Simulation summary

NaCaNpBr$_{6}$ (P-31c); r2SCAN+rVV10; magnetisation μ$_{0M}$ 0.16 T
Ti8Si2Sb (C2/m); r2SCAN; magnetization M 0.0 μB/atom
Sr$_{2}$NiUO$_{6}$ (P2$_{1}$/c), (001)-oriented surface, outermost layer a half layer of Sr$_{2}$O$_{2}$, subsurface 2 O, from the bulk band edges; HSE06; surface electron affinity 1.2 eV
SrFeGe$_{2}$ (P2$_{1}$/m); r2SCAN; volume dependence of the magnetic moment, ∂ln m/∂ln V 0.89; hydrostatic bulk modulus 61.3 GPa
ditungsten boride (I4/m); r2SCAN; magnetization M 0.0 μB/atom
EuRh$_{3}$C (Pm-3m); r2SCAN; Eu-5d N(E$_{F}$) per eV per Eu atom 0.086; Eu-4f N(E$_{F}$) per eV per Eu atom 3.63; Rh-4d N(E$_{F}$) per eV per Rh atom 0.99; C-2p N(E$_{F}$) per eV per C atom 0.039
ZrNI on HfS2; r2SCAN+rVV10 with HSE06 band edges; conduction band step from HfS$_{2}$ to ZrNI 0.653 eV
Y$_{3}$Cu$_{4}$Zn$_{2}$ (Amm2); r2SCAN; hyperbolic bandwidth 0.00 eV; interband ε$_{2}$ averaged over 800–2500 nm 40
Mg$_{2}$ZnO$_{3}$ (Cmc2$_{1}$); r2SCAN; u$_{rms}$(Mg) along a at 298 K 0.076 angstrom; rms displacement u$_{rms}$ of Mg along [010] at T = 298 K 0.075 angstrom; square root of the c-axis mean-square displacement (MSD) of Mg at 298 K 0.083 angstrom; u$_{rms}$(Zn) along a at 298 K 0.079 angstrom; rms displacement u$_{rms}$ of Zn along [010] at T = 298 K 0.079 angstrom; square root of the c-axis mean-square displacement (MSD) of Zn at 298 K 0.084 angstrom
Nb$_{6}$WMn (I4/mmm); r2SCAN; absolute value of the spin moment μ$_{S}$ at the Mn site (SOC included) 3.01 Bohr magnetons
Ti$_{2}$Ni$_{3}$Be (P6$_{3}$/mmc), vacancy: Ti; r2SCAN, with the LDA for the positron, unrelaxed; positron lifetime at the Ti vacancy 195 ps
CsAg$_{5}$Te$_{3}$ (P4$_{2}$/mnm), Sr atom occupying an Ag lattice site (Sr$_{\mathrm{Ag}}$), at (x, y, z) = (0.18, 0.82, 0), Wyckoff 4g; HSE06; E(+1/0) - E$_{VBM}$ 0.51 eV; E$_{CBM}$ - E(+1/0) 0.01 eV
CrRu (P63/mmc); PBEsol+DMFT at 600 K with a fixed double counting; share of the density of states projected onto magnetic ions at the poorer gap edge in dynamical mean-field theory (0 if there is no gap or a wide band sets it) 0.00 %
Na3B5O9·H2O (Pca21); r2SCAN; electron density-of-states effective mass 0.59 m₀; effective density of states in the conduction band at room temperature 1.1e+19 per cm³; energy of the next conduction band above the lowest one 0.93 eV; hole effective mass m$_{h}$* 3.1 m₀; effective hole mass for density of states calculations 4.5 m₀; valence band effective density of states N$_{v}$ at room temperature 2.4e+20 per cm³
ordered Hf$_{0.5}$Ti$_{0.5}$O$_{2}$ (I4$_{1}$/a), vacancy on the O sublattice (V$_{\mathrm{O}}$); r2SCAN with HSE06 band edges (remark: further charges may be stable); ZPL energy for hole capture by the +1 charge state 3.48 eV; relaxation energy E$_{rel}$ (hole capture, initial charge +1) 1.32 eV; mean phonon energy ħω for hole capture at q = +1 52 meV; classical activation energy for non-radiative capture of a hole by the defect with charge +1 0.88 eV; peak emission energy E$_{em}$ for hole capture at charge +1 (if radiative) 2.16 eV; photoluminescence linewidth at room temperature for recombination of a valence-band hole with the defect in charge state +1 0.71 eV
Zr3Co (Pnma); r2SCAN; magnetization M 0.0 μB/atom